double perovskite Ba2CuWO6 by vdW-DF-cx (remark: doubtful: it relaxed to a cell whose proportions differ from the given one's by over 8%) → unit-cell volume (Z = 2) 265.9 Å³, volume per atom 13.30 Å³
CsSrInI6 (P312) by DFT-PBEsol → unit-cell volume (9 atoms) 460.4 Å³